Calculated properties

r²SCAN+rVV10 run on Sr3ZnBi in C2/m finished: log moment slope with log volume = 1.88, hydrostatic bulk modulus = 23.8 GPa
r²SCAN run on Mn5Ga3Ge2 in Cmcm, #63 finished: log moment slope with log volume = 1.23, hydrostatic bulk modulus = 64.3 GPa
r²SCAN run on Fe6GaGe in P-6m2, #187 finished: log moment slope with log volume = 0.84, hydrostatic bulk modulus = 140 GPa
r²SCAN+rVV10 run on BaSrAuAl in R3m, #160 finished: log moment slope with log volume = -3.09
r²SCAN run on HfZrRuIr in F-43m, #216 finished: log moment slope with log volume = 4.00, hydrostatic bulk modulus = 199 GPa
r²SCAN run on Ti3Co5 in Cmmm, #65 finished: log moment slope with log volume = 1.66, hydrostatic bulk modulus = 171 GPa
r²SCAN run on Y2Ti2Si2C in I4/mmm, #139 finished: log moment slope with log volume = 1.47, hydrostatic bulk modulus = 109 GPa
r²SCAN run on Ca5Ga2Sn in I4/mcm, #140 finished: log moment slope with log volume = 0.36, hydrostatic bulk modulus = 33.6 GPa
r²SCAN+rVV10 run on Co2VTe3 in P21/m finished: log moment slope with log volume = 1.03, hydrostatic bulk modulus = 26.3 GPa
r²SCAN run on CoIr4 in I4/m, #87 finished: log moment slope with log volume = 1.24, hydrostatic bulk modulus = 331 GPa
r²SCAN run on BaCo2Ga5 in Immm finished: log moment slope with log volume = 10.1, hydrostatic bulk modulus = 56.8 GPa
r²SCAN run on FeCo2Al4 in I4/mmm, #139 finished: log moment slope with log volume = 3.37, hydrostatic bulk modulus = 132 GPa
r²SCAN run on Mo2CrB2 in P4/mbm finished: log moment slope with log volume = 7.05, hydrostatic bulk modulus = 288 GPa
r²SCAN+U run on Fe2Ti3P6O24Te in P1 finished: log moment slope with log volume = 0.04, hydrostatic bulk modulus = 90.8 GPa
r²SCAN run on Y2NiP in Amm2 finished: log moment slope with log volume = -3.24, hydrostatic bulk modulus = 93.6 GPa
r²SCAN run on ZrCr2 in Cmcm, #63 finished: log moment slope with log volume = 1.96, hydrostatic bulk modulus = 83.6 GPa [lab value: ZrCr2 (C15, Fd-3m): bulk modulus = 162 GPa]
r²SCAN run on Sc3FeC4 in Immm, #71 finished: log moment slope with log volume = 2.51, hydrostatic bulk modulus = 171 GPa
r²SCAN run on NbVMnNi9 in R3m, #160 finished: log moment slope with log volume = 0.41, hydrostatic bulk modulus = 217 GPa
r²SCAN run on CuHf2F11 in C2/c finished: log moment slope with log volume = -0.01, hydrostatic bulk modulus = 57.5 GPa
r²SCAN run on Ba2CaAlSi2 in Ibam, #72 finished: log moment slope with log volume = 2.81, hydrostatic bulk modulus = 30.0 GPa
r²SCAN+U run on CaYMn2O6 in Pmn21, #31 finished: log moment slope with log volume = 0.45, hydrostatic bulk modulus = 187 GPa
r²SCAN run on Hf3Cu2Zn7 in R-3m finished: log moment slope with log volume = 0.33, hydrostatic bulk modulus = 129 GPa
r²SCAN run on Ni2Pt3Cu3 in Immm, #71 finished: log moment slope with log volume = 1.26, hydrostatic bulk modulus = 209 GPa
r²SCAN+rVV10 run on TaSeS in P-3m1, #164 finished: log moment slope with log volume = 0.82, hydrostatic bulk modulus = 35.4 GPa
r²SCAN run on Y2CoRhGa4 in Amm2, #38 finished: log moment slope with log volume = 2.33, hydrostatic bulk modulus = 92.6 GPa
r²SCAN run on ThMn4Al8 in I4/mmm, #139 finished: log moment slope with log volume = 1.40, hydrostatic bulk modulus = 93.1 GPa
r²SCAN run on V2MnRu5 in I4/mmm, #139 finished: log moment slope with log volume = 5.49, hydrostatic bulk modulus = 244 GPa
r²SCAN run on Sc4MgFe in F-43m, #216 finished: log moment slope with log volume = 1.41, hydrostatic bulk modulus = 56.6 GPa
r²SCAN run on CaFeIrC2 in Cm finished: log moment slope with log volume = 0.18, hydrostatic bulk modulus = 88.1 GPa
r²SCAN run on Hf3V2Ga6 in Pmmn finished: log moment slope with log volume = 2.66, hydrostatic bulk modulus = 123 GPa
r²SCAN run on PdPt5 in P4/mmm, #123 finished: log moment slope with log volume = 22.1, hydrostatic bulk modulus = 245 GPa
r²SCAN run on Y2CoRu3 in R-3m, #166 finished: log moment slope with log volume = 2.35, hydrostatic bulk modulus = 154 GPa